First-principles data

When Y3Mg3RuCl in P4/nmm is calculated with r²SCAN+rVV10, the unit cell volume is 382.4 Å³ and the number of atoms in the cell is 16.

We ran r2SCAN meta-GGA on orthorhombic Sn8Ti3 in Pmmm and found that its conventional cell volume (Z = 1) is 274.2 Å³ and its volume per atom is 24.93 Å³.

We ran LAK on Ag in Fm-3m and found that its unit cell volume is 77.49 Å³, its number of atoms in the cell is 4 and its volume per atom is 19.37 Å³.

We ran r2SCAN meta-GGA on SrNiO2 in Cmcm and found that its unit-cell volume (16 atoms) is 220.8 Å³.

We ran SevenNet-l3i5 (machine-learned potential) on rhombohedral MnVZr2 in R-3m and found that its volume of the conventional unit cell (hexagonal axes) is 215.4 Å³ and its number of formula units Z is 3.

We ran r2SCAN meta-GGA on hexagonal LaRh6Si4 in P-6m2 and found that its cell volume (11 atoms) is 162.4 Å³ and its volume per atom is 14.76 Å³.

When orthorhombic AlSi2Y2 in Immm is calculated with DFT (PBE), the conventional cell volume (Z = 2) is 204.3 Å³ and the volume per atom is 20.43 Å³.

We ran DFT (PBEsol) on triclinic Hf4La2LiNaO12 in P1 and found that its conventional cell volume is 257.5 Å³ and its number of formula units Z is 1.

When SrRuNiO6 in P312 is calculated with SCAN+rVV10, the unit-cell volume (Z = 1) is 115.2 Å³.

We ran r2SCAN meta-GGA on LaPtSi in I41md and found that its volume of the unit cell is 266.9 Å³, its number of atoms in the cell is 12 and its volume per atom is 22.24 Å³.

We ran vdW-DF-cx on tetragonal AgCuSc2Se4 in I-42m and found that its conventional cell volume is 404.9 Å³ and its number of atoms in the cell is 16.

When Ba2HfMnO6 in P4/mmm is calculated with SevenNet-l3i5 (machine-learned potential) (remark: not the ground state), the volume of the unit cell (10 atoms) is 137.9 Å³.